[HSE06+D3] zinc telluride (P6_422): net magnetic moment μ = 0.00 μ_B/atom
[GGA-PBEsol] CrFe2S4 (P-1) (remark: doubtful): net magnetic moment μ = 0.00 μ_B/atom
[r²SCAN+rVV10] La3RhBi (Cmcm): net magnetic moment μ = 0.12 μ_B/atom
[r2SCAN meta-GGA] 6H-perovskite Ba3CeRu2O9: net magnetic moment μ = 0.00 μ_B/atom
[r2SCAN meta-GGA] Lu2Fe3Ru (P63/mmc): net magnetic moment μ = 1.12 μ_B/atom
[r2SCAN meta-GGA] Tl2HgS2 (C2/m): net magnetic moment μ = 0.00 μ_B/atom
[r²SCAN+U] bonshtedtite (sodium iron carbonophosphate): net magnetic moment μ = 0.00 μ_B/atom
[r2SCAN meta-GGA] SrNpF6 (Fm-3m): net magnetic moment μ = 0.38 μ_B/atom
[r²SCAN+rVV10] ordered BeTe0.6Se0.4 (C2): net magnetic moment μ = 0.00 μ_B/atom
[r²SCAN+rVV10] RaAg2BiSb (P4/nmm): net magnetic moment μ = 0.00 μ_B/atom
[r2SCAN meta-GGA] BaAm(PO4)2 (C2/c): net magnetic moment μ = 0.42 μ_B/atom
[r2SCAN meta-GGA] Sc12Ni6Si (Im-3): net magnetic moment μ = 0.04 μ_B/atom